DFT (r2SCAN) predicts that Ti4AgGaC2 [P63/mmc] has a per-atom electron population of the occupied Ti(3d) states of 2.8, a mean energy of the filled titanium 3d states measured from the Fermi level of -2.24 eV, a per-atom electron population of the occupied Ag(4d) states of 9.8, a mean energy of the filled silver 4d states measured from the Fermi level of -4.79 eV, a per-atom electron population of the occupied Ga(4s) states of 1.2 and a mean energy of the filled gallium 4s states measured from the Fermi level of -5.84 eV.